Simulation summary

With r2SCAN, we obtain for Ag1 Mg6 Rh2 (P-3m1) a hull distance of 46 meV atom⁻¹, a cohesive energy E_c of 2.96 eV per atom, a density of states at the Fermi level of 0.48 per eV per atom, a bare electronic specific heat coefficient γ of 10.17 mJ/(mol K²) and a calculated density of 4.93 g/cc.

With r2SCAN, we obtain for HoCoSn (Pnma) a hull distance of 39 meV atom⁻¹, a density of states at the Fermi level of 0.52 per eV per atom, a bare electronic specific heat coefficient γ of 3.69 mJ/(mol K²), a calculated density of 9.19 g/cc, a total mag. moment w/o 4f contribution of 0.00 μB per formula unit and a SOC-corrected formation energy of -0.505 eV per atom.